Computed values

Calculations on Mo2NbTi8 in C2/m with r2SCAN yield a second-order elastic constant C46 of -1.6 GPa.